crystal	symmetry	functional	unit cell volume (hexagonal axes, Z = 3) [Å³]
Ti2PtAl3	R-3m	r²SCAN	280.4
rhombohedral sodium azide	-	HSEsol	172.3